compound & space group & functional & E$_{f}$ [eV/atom] \\
\hline
Ni$_{19}$FeO$_{20}$ & C2/c & r2SCAN+U & -1.24 \\